Calculated properties

compound; method; shifted branch-point energy relative to the valence band maximum [eV]
zinc-blende CdSe; derived from HSE06 and from an estimate of the branch point (r2SCAN+rVV10); 1.499